| crystal | space group | method | result |
|---|---|---|---|
| AuY | Cmcm | r2SCAN+SOC | volume of the conventional unit cell (8 atoms) 189.1 Å³; volume per atom 23.64 Å³ |
| Au₄RhSc₅ | P4/mmm | PET-OMat-S (machine-learned potential) | unit cell volume 191.2 Å³; number of atoms in the cell 10 |
| NiRh₂LaB | P4/mmm | TM | unit cell volume (5 atoms) 73.19 Å³ |
| Pu₂CeRb₃O₉ | Cm | r2SCAN+U | cell volume 498.9 Å³; number of formula units Z 2 |
| In₂₇Rb₈Sb₁₉ | P4̄ | r2SCAN+rVV10 | volume of the unit cell (54 atoms) 1820 Å³ |
| AuN₂Te | P1̄ | r2SCAN+rVV10 | volume of the unit cell 206.3 Å³; number of formula units Z 2 |
| PdCu₅V₂ | P4̄m2 | PBEsol | cell volume V 97.75 Å³; number of formula units Z 1; volume per atom 12.22 Å³ |
| NbHf₂LaN₄ | R3̄m | PBEsol | unit cell volume (hexagonal axes) 296.9 Å³; number of formula units Z 3; volume per atom 12.37 Å³ |
| Cu₄SiCO₆ | C2 | PBE | unit cell volume (Z = 2) 351.2 Å³; volume per atom 14.63 Å³ |
| K2Mg2PBi | P4mm | r²SCAN | cell volume (Z = 1) 174.5 Å³ |
| W₄Nb | I4/m | MACE-MPA-0 (machine-learned potential) | unit cell volume (10 atoms) 164.3 Å³; volume per atom 16.43 Å³ |
| PtCoGeSi | P2₁ | PBEsol | volume of the unit cell (Z = 2) 109.2 Å³ |
| zincblende cadmium selenide | F4̄3m | r2SCAN+rVV10 | unit cell volume (Z = 4) 227.1 Å³ |
| LaLuAl2O6 | P4/nbm | PBEsol | cell volume V 206.6 Å³; number of atoms in the cell 20 |
| AuPd₄ | Immm | EAM (force field) | cell volume (10 atoms) 151.7 Å³; volume per atom 15.17 Å³ |
| Mn₂CaSb₂ | P3̄m1 | r²SCAN | cell volume (5 atoms) 132.0 Å³ |